First-principles data

## SnInAg2Sr in Imm2, no. 44
r2SCAN results
tin 5s occupation number per atom: 1.5
centroid of the occupied Sn 5s PDOS (E_F = 0): -7.45 eV
tin 5p occupation number per atom: 3.4
centroid of the occupied Sn 5p PDOS (E_F = 0): -2.39 eV

## AgLaCaSi3 in Fmmm, no. 69
r2SCAN results
silicon 3p occupation number per atom: 3.2
centroid of the occupied Si 3p PDOS (E_F = 0): -3.15 eV

## Sn2Ni2NbMg in R3m, no. 160
r2SCAN results
tin 5p occupation number per atom: 3.3
centroid of the occupied Sn 5p PDOS (E_F = 0): -2.71 eV

## TlCd3La4 in R-3m, no. 166
r2SCAN results
lanthanum 5d occupation number per atom: 2.4
centroid of the occupied La 5d PDOS (E_F = 0): -1.42 eV
lanthanum 4f occupation number per atom: 0.1
centroid of the occupied La 4f PDOS (E_F = 0): -0.88 eV
cadmium 4d occupation number per atom: 9.9
centroid of the occupied Cd 4d PDOS (E_F = 0): -8.91 eV

## C2H18CoN2O12S2 in P-1, no. 2
r2SCAN+U+rVV10 results
carbon 2p occupation number per atom: 2.9
normalized first moment of the occupied C 2p projected density of states about the VBM: -5.57 eV
sulfur 3p occupation number per atom: 1.2
normalized first moment of the occupied S 3p projected density of states about the VBM: -6.53 eV
oxygen 2p occupation number per atom: 5.0
normalized first moment of the occupied O 2p projected density of states about the VBM: -3.75 eV

## BiCd2O6P in Cmc2_1, no. 36
r2SCAN results
bismuth 6s occupation number per atom: 1.7
normalized first moment of the occupied Bi 6s projected density of states about the VBM: -7.87 eV
bismuth 6p occupation number per atom: 1.4
normalized first moment of the occupied Bi 6p projected density of states about the VBM: -2.98 eV
cadmium 4d occupation number per atom: 9.9
normalized first moment of the occupied Cd 4d projected density of states about the VBM: -6.53 eV

## SnCs2ICl3 in I4mm, no. 107
r2SCAN+rVV10 results
cesium 5p occupation number per atom: 6.0
normalized first moment of the occupied Cs 5p projected density of states about the VBM: -8.67 eV
tin 5s occupation number per atom: 1.9
normalized first moment of the occupied Sn 5s projected density of states about the VBM: -5.63 eV
tin 5p occupation number per atom: 1.5
iodine 5p occupation number per atom: 5.6

## Al4AuLaSi2 in R-3m, no. 166
r2SCAN results
aluminum 3p occupation number per atom: 2.1
centroid of the occupied Al 3p PDOS (E_F = 0): -4.31 eV
silicon 3p occupation number per atom: 3.1
centroid of the occupied Si 3p PDOS (E_F = 0): -3.09 eV